compound	symmetry	system	theory	remark	result	experiment
cryolite-type Na3CuF6	P21/c	-	r²SCAN+U	-	mass density 3.43 g/cm³; energy relative to the most stable decomposition products -63 meV/atom	-
amorphous (ZnO)0.824(In2O3)0.07(WO3)0.107	-	-	r²SCAN+rVV10	a learned potential made the glass	ρ 6.215 g/cm³; E-modulus 93.400 GPa; mean coordination of the cations 4.519; mean bond length 1.999 Å; formation energy -1.715 eV atom⁻¹	-
BC3SSi3	No. 164	-	r²SCAN+rVV10	-	mass density 2.99 g/cm³; energy relative to the most stable decomposition products 34 meV/atom; cohesive energy per atom 6.21 eV atom⁻¹	-
amorphous Al0.37Sr0.35Si0.28O1.158N0.204	-	-	r²SCAN+rVV10	a learned potential made the glass	ρ 3.493 g/cm³; E-modulus 88.427 GPa; mean coordination of the cations 5.028; mean bond length 2.153 Å; formation energy -2.921 eV atom⁻¹	-
amorphous Fe72Al5B23 (at.%)	-	-	r2SCAN meta-GGA	a learned potential made the glass	ρ 7.02 g/cm³	-
HfO6Zr2	No. 14	-	r2SCAN meta-GGA	-	mass density 7.20 g/cm³; energy relative to the most stable decomposition products 0 meV/atom; cohesive energy per atom 7.63 eV atom⁻¹	-
AsPRuSi	No. 26	-	DFT (PBEsol)	-	mass density 6.10 g/cm³; energy relative to the most stable decomposition products 101 meV/atom; density of states at the Fermi energy 0.27 per eV per atom	-
amorphous (Al2O3)0.655(SiO2)0.276(Y2O3)0.069	-	-	r²SCAN+rVV10	a learned potential made the glass	ρ 3.242 g/cm³; E-modulus 129.097 GPa; mean coordination of the cations 4.607; mean bond length 1.840 Å; formation energy -3.229 eV atom⁻¹	-
Cu3S2Se2V	No. 35	-	r2SCAN meta-GGA	-	mass density 4.69 g/cm³; energy relative to the most stable decomposition products -1 meV/atom; cohesive energy per atom 4.06 eV atom⁻¹	-
amorphous Si21Se21S58 (at.%)	-	-	r²SCAN+rVV10	a learned potential made the glass	ρ 2.38 g/cm³	-
CdHg2S3SeZn	No. 8	-	r²SCAN+rVV10	-	mass density 6.39 g/cm³; energy relative to the most stable decomposition products 43 meV/atom; cohesive energy per atom 2.57 eV atom⁻¹	-
Ca2Sc2O5	Cmcm	-	r²SCAN+rVV10	-	mass density 3.76 g/cm³; energy relative to the most stable decomposition products 36 meV/atom; cohesive energy per atom 6.63 eV atom⁻¹	-
amorphous (HfO2)0.47(Al2O3)0.205(SiO2)0.325	-	-	r²SCAN+rVV10	a learned potential made the glass	ρ 5.57 g/cm³	-
Pb2SSeSn2Te2	No. 160	(2+2) SL	r2SCAN meta-GGA	-	mass density 6.962 g/cm³; mean distance to the closest neighbouring atom 3.027 Å; length of lattice vector a 4.399 Å; c-axis length 43.47 Å; mean bond length at the Pb site for 6-fold coordination 3.154 Å; mean bond length at the Sn site for 6-fold coordination 3.096 Å	-
In3MoO7	P21	-	r²SCAN+U	-	mass density 6.87 g/cm³; energy relative to the most stable decomposition products 81 meV/atom	-
double perovskite Ca2FeMoO6	-	-	r²SCAN+U	-	mass density 4.66 g/cm³; energy relative to the most stable decomposition products 15 meV/atom	-
C2O6Pb	No. 122	-	r2SCAN meta-GGA	-	mass density 3.85 g/cm³; energy relative to the most stable decomposition products 137 meV/atom; cohesive energy per atom 5.05 eV atom⁻¹	-
Al8MgPd6	No. 148	-	r2SCAN meta-GGA	-	mass density 6.03 g/cm³; energy relative to the most stable decomposition products 17 meV/atom; cohesive energy per atom 4.45 eV atom⁻¹; density of states at the Fermi energy 0.24 per eV per atom	-
lithium zirconium oxide	No. 12	-	r2SCAN meta-GGA	-	mass density 4.11 g/cm³; energy relative to the most stable decomposition products 34 meV/atom; cohesive energy per atom 5.82 eV atom⁻¹	Li2ZrO3 (C2/c): density 4150 kg/m³ (298 K, theoretical density)
AsOYZn	No. 129	-	r²SCAN+rVV10	-	mass density 6.00 g/cm³; cohesive energy per atom 5.05 eV atom⁻¹	-
amorphous (HfO2)0.614(Nb2O5)0.136(ZrO2)0.25	-	-	r²SCAN+rVV10	a learned potential made the glass	ρ 7.303 g/cm³; E-modulus 123.039 GPa; mean coordination of the cations 6.354; mean bond length 2.086 Å; formation energy -3.467 eV atom⁻¹	-
CoFeV8Zn2	No. 139	-	DFT (PBEsol)	-	mass density 7.170 g/cm³; mean distance to the closest neighbouring atom 2.525 Å; length of lattice vector a 4.170 Å; c-axis length 17.40 Å; average distance from the V site to its first coordination shell 2.672 Å	-
amorphous Zr79Al21 (at.%)	-	-	r2SCAN meta-GGA	a learned potential made the glass	ρ 5.926 g/cm³; mean coordination number (MCN) 12.14; mean bond length 3.133 Å; formation energy -0.104 eV atom⁻¹	-
La2Pd4Cu3	Cmce	-	r2SCAN meta-GGA	-	mass density 9.19 g/cm³; energy relative to the most stable decomposition products 59 meV/atom; cohesive energy per atom 4.53 eV atom⁻¹; density of states at the Fermi energy 0.38 per eV per atom	-
GaS	R-3m	-	r²SCAN+D4	-	mass density 3.90 g/cm³; energy relative to the most stable decomposition products 5 meV/atom	GaS (P63/mmc): density 3.86 g/cm³ (298 K)
AuCoSn2	No. 164	-	r2SCAN meta-GGA	-	mass density 10.6 g/cm³	-
AcO4Ta	No. 62	-	r2SCAN meta-GGA	-	mass density 9.17 g/cm³; cohesive energy per atom 7.33 eV atom⁻¹	-
amorphous (ZrO2)0.585(La2O3)0.17(HfO2)0.246	-	-	r²SCAN+rVV10	a learned potential made the glass	ρ 6.555 g/cm³; E-modulus 117.830 GPa; mean coordination of the cations 6.646; mean bond length 2.248 Å; formation energy -3.732 eV atom⁻¹	-
Ag3FS	No. 161	-	r2SCAN meta-GGA	-	mass density 6.77 g/cm³; energy relative to the most stable decomposition products 34 meV/atom; cohesive energy per atom 3.01 eV atom⁻¹	-
Hg3Mg3S5Te	P3m1	-	r2SCAN meta-GGA	-	mass density 5.173 g/cm³; mean distance to the closest neighbouring atom 2.516 Å; length of lattice vector a 4.179 Å; c-axis length 20.43 Å; average distance from the Hg site to its 4 nearest neighbors 2.635 Å	-
Ag3O19Ta7	No. 176	-	r²SCAN+rVV10	-	mass density 9.05 g/cm³; energy relative to the most stable decomposition products 32 meV/atom; cohesive energy per atom 6.87 eV atom⁻¹	-
Au7PtZr	No. 44	-	r2SCAN meta-GGA	-	mass density 17.34 g/cm³; mean distance to the closest neighbouring atom 2.809 Å; length of lattice vector a 4.187 Å; b 8.647 Å; average distance from the Zr site to its 12 nearest neighbors 2.906 Å	-